Computed values

r2SCAN+rVV10 with HSE06 band edges run on tetragonal PrSF (001) covered by PbFCl-type LaSF (001), fit 2 (remark: 4f levels left out) finished: valence band discontinuity ΔEv (positive if higher in LaSF) = -0.150 eV, conduction band discontinuity ΔEc (positive if higher in LaSF) = 0.126 eV